Calculated properties

compound; symmetry; system; functional; remark; result
InP3; R-3m, No. 166; -; DFT-r2SCAN; -; "ε″ (interband, 0.5 eV) 1.6; ε″ (interband, 0.75 eV) 0.54; ε″ (interband, 1 eV) 1.0; ε″ (interband, 1.25 eV) 4.1; ε″ (interband, 1.5 eV) 4.5; ε″ (interband, 2 eV) 19"
MgAg4In; C2/m; -; DFT-r2SCAN; -; electronic DOS at the Fermi energy 0.25 per eV per atom
SrAu3Ge; C2/m; neutral Ge vacancy, 30-atom cell; DFT-r2SCAN; -; D(E) averaged from about 0.4 eV below to about 0.4 eV above E_F 0.339 states/eV per atom
InB3N2P2; Pm, No. 6; -; DFT-PBEsol; -; D(E) averaged from about 0.2 eV below to about 0.2 eV above E_F 0.167 states/eV per atom
pyrochlore Sc2Si2O7; Fd-3m; Si vacancy, in the growth that favours it most; r2SCAN with HSE06 band edges; further charges may be stable; formation energy for E_F in the middle of the band gap 4.28 eV
SnCu2SeS2; Cc, No. 9; -; DFT-HSE06; -; theoretical smallest valence-to-conduction band separation at the same k-point 0.57 eV
AlZr8; I4/mmm, No. 139; -; DFT-r2SCAN; -; "Re(ε) at 633 nm -5.6; ε″(633 nm) 19"
Hf2Mo3Cr; R-3m; -; DFT-r2SCAN; -; ΔE_f -0.09 eV/atom
Sc3Si5; P-62m, No. 189; -; Meep, on r2SCAN+rVV10; -; "wire-grid polarizer extinction ratio at 365 nm 32.6 dB; transmission of the wire grid at 365 nm 69 %"
Ga2Zn3Se6; R3, No. 146; -; DFT-r2SCAN; signs depend on the cell's orientation; "piezoelectric modulus d11 0.7 pC/N; piezoelectric modulus d14 0.9 pC/N; piezoelectric modulus d15 -2.2 pC/N; piezoelectric modulus d22 0.0 pC/N; piezoelectric modulus d31 -0.7 pC/N; piezoelectric modulus d33 -0.4 pC/N"
Pb5Na2Cl12; C2/m, No. 12; -; DFT-HSE06; -; "theoretical smallest valence-to-conduction band separation at the same k-point 3.99 eV; theoretical band gap including spin-orbit coupling 3.09 eV"
dinickel silicide/silicon(100) stack; -; -; DFT-r2SCAN; -; specific interfacial energy 1.13 J m-2
K2UAs2O9; Pmmn; -; DFT-r2SCAN; -; "average atomic basin volume of potassium from Bader analysis 21.0 Å^3; average atomic basin volume of uranium from Bader analysis 15.1 Å^3; average atomic basin volume of arsenic from Bader analysis 8.5 Å^3; average atomic basin volume of oxygen from Bader analysis 17.7 Å^3"
G-phase Al12Mn; -; -; DFT-r2SCAN; -; magnetization M 0.00 Bohr magnetons per atom
ordered Mg0.75Zn0.25Se; P-43m, No. 215; point defect V_Zn, Δμ at the growth limit of lowest defect ΔH_f; r2SCAN+rVV10 with HSE06 band edges; -; "defect formation energy ΔH_D,q (q = +2, E_F = E_V) 1.29 eV; defect formation energy ΔH_D,q (q = -1, E_F = E_V) 3.35 eV; defect formation energy ΔH_D,q (q = -2, E_F = E_V) 5.18 eV"
Pd3LiGe2O6; C2/m, No. 12; -; DFT-r2SCAN; -; "lowest plasma energy ħω_p over all polarisations 1.12 eV; intermediate principal plasma energy normalized to the largest 0.97; fraction of incident solar radiation absorbed by a flat surface 60 %; luminous transmittance in daylight (10 nm film) 65 %; localised surface plasmon Q factor (−ε_1/ε_2) for 633 nm light 0.00; reflectance at 633 nm 32 %"